First-principles data

## Nb2W2S4Te3Se [Pm, No. 6]
r2SCAN+rVV10 results
average bond length from Se to its 3 closest atoms: 2.593 Å
average bond length from Te to its 3 closest atoms: 2.746 Å